Task: estimate the r2SCAN meta-GGA result for orthorhombic FeNi6Pt5 (Immm, #71).
Answer: ΔE_hull 29 meV/atom, cohesive energy per atom 5.23 eV per atom, DOS(EF) 1.06 per eV per atom, γ_band 30.1 mJ/(mol K²), volumetric mass density 14.9 g/cm^3 and formation energy E_f calculated with spin–orbit coupling (SOC) -0.142 eV per atom

Task: estimate the r2SCAN meta-GGA result for tetragonal MgPd4Pt4 (I4/mmm, #139).
Answer: ΔE_hull 25 meV/atom, cohesive energy per atom 4.81 eV per atom, DOS(EF) 1.06 per eV per atom, γ_band 22.50 mJ/(mol K²), volumetric mass density 15.05 g/cm^3 and formation energy E_f calculated with spin–orbit coupling (SOC) -0.270 eV per atom

Task: estimate the r2SCAN meta-GGA result for orthorhombic Pt8GaAl2 (Immm, #71).
Answer: ΔE_hull 75 meV/atom, cohesive energy per atom 5.66 eV per atom, DOS(EF) 0.42 per eV per atom, γ_band 11.0 mJ/(mol K²), volumetric mass density 16.79 g/cm^3 and formation energy E_f calculated with spin–orbit coupling (SOC) -0.581 eV per atom

Q: What does r2SCAN+rVV10 give for trigonal Zr3Te2S4 (P3m1, #156)?
A: The ΔE_hull is 14 meV/atom, the cohesive energy per atom is 5.45 eV per atom, the DOS(EF) is 0.12 per eV per atom, the γ_band is 2.61 mJ/(mol K²), the volumetric mass density is 4.76 g/cm^3 and the formation energy E_f calculated with spin–orbit coupling (SOC) is -1.535 eV per atom.

Task: estimate the r2SCAN meta-GGA result for orthorhombic Ca3Ir2As3 (Cmcm, #63).
Answer: ΔE_hull 66 meV/atom, cohesive energy per atom 4.57 eV per atom, DOS(EF) 0.46 per eV per atom, γ_band 8.72 mJ/(mol K²), volumetric mass density 7.29 g/cm^3 and formation energy E_f calculated with spin–orbit coupling (SOC) -0.927 eV per atom

Q: What does r2SCAN meta-GGA give for orthorhombic CaLaAl2 (Amm2, #38)?
A: The ΔE_hull is 75 meV/atom, the cohesive energy per atom is 3.63 eV per atom, the DOS(EF) is 0.85 per eV per atom, the γ_band is 8.00 mJ/(mol K²) and the volumetric mass density is 3.29 g/cm^3.

Task: estimate the r2SCAN meta-GGA result for Ca5Zn4Sn (P4/mmm).
Answer: ΔE_hull 100 meV/atom, cohesive energy per atom 2.28 eV per atom, DOS(EF) 0.58 per eV per atom, γ_band 13.6 mJ/(mol K²), volumetric mass density 3.84 g/cm^3 and formation energy E_f calculated with spin–orbit coupling (SOC) -0.326 eV per atom

Task: estimate the r2SCAN meta-GGA result for rhombohedral Sr3Pt2 (R-3, #148).
Answer: ΔE_hull 0.0 meV/atom, cohesive energy per atom 4.16 eV per atom, DOS(EF) 0.39 per eV per atom, γ_band 4.65 mJ/(mol K²), volumetric mass density 7.29 g/cm^3 and formation energy E_f calculated with spin–orbit coupling (SOC) -0.754 eV per atom

Task: estimate the r2SCAN meta-GGA result for hexagonal MgNiP (P-62m, #189).
Answer: ΔE_hull 47 meV/atom, cohesive energy per atom 3.88 eV per atom, DOS(EF) 0.47 per eV per atom, γ_band 3.33 mJ/(mol K²) and volumetric mass density 4.72 g/cm^3

Task: estimate the r2SCAN meta-GGA result for CaPd3Au2 (P6/mmm).
Answer: ΔE_hull 0.0 meV/atom, cohesive energy per atom 4.02 eV per atom, DOS(EF) 0.45 per eV per atom, γ_band 6.42 mJ/(mol K²), volumetric mass density 11 g/cm^3 and formation energy E_f calculated with spin–orbit coupling (SOC) -0.484 eV per atom

Q: What does r2SCAN meta-GGA give for α-LuAlB4?
A: The ΔE_hull is 0.0 meV/atom, the cohesive energy per atom is 5.99 eV per atom, the DOS(EF) is 0.12 per eV per atom, the γ_band is 1.74 mJ/(mol K²) and the volumetric mass density is 6.95 g/cm^3.

Task: estimate the r2SCAN meta-GGA result for Ti2Au2Ga (Cmmm).
Answer: ΔE_hull 92 meV/atom, cohesive energy per atom 4.22 eV per atom, DOS(EF) 0.54 per eV per atom, γ_band 6.40 mJ/(mol K²), volumetric mass density 11.06 g/cm^3 and formation energy E_f calculated with spin–orbit coupling (SOC) -0.426 eV per atom